cubic YZn(111) on an orthorhombic TiGe₂(010) substrate | r2SCAN+rVV10 | work of separation: 2.81 J/m² | shortest distance across: 2.84 Å | contact potential: -2.09 eV
cubic CoSi(111) on an orthorhombic Ag₃Sn(100) substrate | r2SCAN+rVV10 | work of separation: 2.40 J/m² | shortest distance across: 2.47 Å | contact potential: 0.620 eV
cubic Ni₃Ge(110) on an orthorhombic GeSe(100) substrate | r2SCAN+rVV10 (remark: this method failed a lab check: work of separation) | work of separation: 2.71 J/m²
tetragonal InGaP₂(100) [zincblende (110)] on a tetragonal CuInSe₂(110) substrate | r2SCAN+rVV10 | work of separation: 1.43 J/m² | shortest distance across: 2.23 Å | interface dipole: 0.0901 eV
F-43m InP(110) on Pnma LaYO3(100) | r2SCAN+rVV10 | work of separation: 1.36 J/m² | shortest distance across: 2.12 Å | interface dipole: 1.18 eV
cubic ScAl₃(111) on a trigonal La₂O₃(0001) substrate | r2SCAN+rVV10 (remark: this method failed a lab check: work of separation) | work of separation: 1.06 J/m²
Nb(110) on top of fluorite-type BaF₂(110) | r2SCAN+rVV10 (remark: this method failed a lab check: a work of adhesion's change between two substrates) | work of separation: 0.53 J/m² | work of adhesion (at most twice the metal's surface energy): 0.53 J/m² | contact angle: 142 degrees
P21/m ZrS3(001) on P21/m HfSe3(001) | r2SCAN+rVV10 | work of separation: 0.33 J/m² | shortest distance across: 3.72 Å | interface dipole: 0.01 eV